Calculated properties

Crystal, Functional, Work of separation [J/m²], Shortest distance across [Å], Contact potential [eV]
"fcc Au(111) deposited on B2 YAg(110), fit 2", r2SCAN+rVV10, 3.03, 2.88, 1.80